First-principles data

[DFT-r2SCAN] KRuTeO6 (P312): net magnetic moment = 0.00 μB per formula unit
[DFT-r2SCAN] AuRb₂CsF₄ (#164): magnetic moment = 0.00 μB per formula unit
[DFT-r2SCAN] Ta₂CaO₄ (#25): net magnetic moment = 0.00 μB per formula unit
[DFT-r2SCAN] V12Ge3P (Pmmm): total magnetic moment = 0.69 μB per formula unit
[DFT-r2SCAN] TiHf₃Pb₄O₁₂ (#6): magnetic moment = 0.00 μB/formula unit
[r²SCAN+U] TlCa7YCu7F32 (P2) (remark: the magnetic order is undecided): magnetic moment = 1.00 μB/formula unit
[DFT-r2SCAN] TaAcO₄ (#62): total spin moment = 0.00 μB per formula unit
[DFT-r2SCAN] Mn₃Sr₂Sb₂O₂ (#139): total spin moment = 0.00 μB per formula unit
[DFT-r2SCAN] Al₃Cu₆Sr₂Ba (#164): total magnetic moment per formula unit = 0.00 μB
[DFT-PBEsol] Hg₂K (#74): magnetic moment = 0.00 μB per formula unit
[r²SCAN+rVV10] Mg₂Si₃Te₄S₄ (#121): magnetic moment = 0.00 μB per formula unit
[DFT-r2SCAN] Ga₁₂HgCs₄Sb₆P₄ (#148): magnetic moment = 0.00 μB/formula unit
[DFT-HSE06] CuGeSbTeSe₂ (#160): net magnetic moment = 0.00 μB per formula unit
[PBE+U] Mn2TlIn3O8 (R3m): net magnetic moment = 0.03 μB/formula unit
[DFT-r2SCAN] Pd₃Rh₂ (#166): net magnetic moment = 0.63 μB/formula unit
[DFT-r2SCAN] Na2Mn3TaO8 (P63mc) (remark: another spin order may be lower): total spin moment = 12.00 μB per formula unit